{"formula": "Sr2GdSbO6", "sg": "P21/c", "case": "(010) surface, ending in O over O and SrO, from the bulk band edges", "xc": "HSE06", "surface ionization energy [eV]": 7.2}
{"formula": "TlHCl2", "sg": "P21/m", "case": "sheet, 3 layers", "xc": "r2SCAN+rVV10", "surface ionization energy [eV]": 7.0}
{"formula": "orthorhombic barium copper oxide BaCuO2 (110)", "sg": "Cmcm, orthorhombic", "case": "Ba-terminated, with O beneath, from the bulk band edges", "xc": "HSE06", "surface ionization energy [eV]": 3.8}
{"formula": "monoclinic Ag2GeS3 (010)", "sg": "Cc, monoclinic", "case": "S-terminated, with GeS beneath, from the bulk band edges", "xc": "r²SCAN", "surface ionization energy [eV]": 5.6}
{"formula": "monoclinic indium aluminum antimonide InAl2Sb3 (100)", "sg": "C2, monoclinic", "case": "20.0 Å thick film", "xc": "r²SCAN", "surface ionization energy [eV]": 4.9}
{"formula": "rhombohedral strontium iridium oxide Sr4IrO6 (10-11)", "sg": "R-3c, rhombohedral", "case": "O-terminated, with 2 Sr beneath, from the bulk band edges", "xc": "HSE06", "surface ionization energy [eV]": 2.9}
{"formula": "monoclinic bismuth cobalt aluminum oxide Bi4CoAl7O18 (100)", "sg": "P2, monoclinic", "case": "Bi-terminated, with AlO2 beneath, from the bulk band edges", "xc": "r2SCAN+U", "surface ionization energy [eV]": 5.1}
{"formula": "monoclinic HfGe2F8 (001)", "sg": "C2/m, monoclinic", "case": "Ge-terminated, with F beneath, from the bulk band edges", "xc": "HSE06", "surface ionization energy [eV]": 7.8}